Calculated properties

At the G0W0 from r2SCAN+U level, In3VO6 [R-3, No. 148] (start: r²SCAN+U) shows a conduction band edge spin splitting (G0W0 on r2SCAN+U) of 0.09 eV and a spin splitting ΔE_VBM (G₀W₀/r²SCAN+U) of 2.68 eV.